Ag<sub>2</sub>Cl<sub>9</sub>Cs<sub>3</sub>Ni in P-3m1 was studied in r²SCAN+U+rVV10, where its distance to the convex hull equals 40 meV/atom, its D(E<sub>F</sub>) equals 0.27 per eV per atom, its bare Sommerfeld coefficient equals 9.4 mJ/(mol K²) and its theoretical density equals 4.28 g/cm3.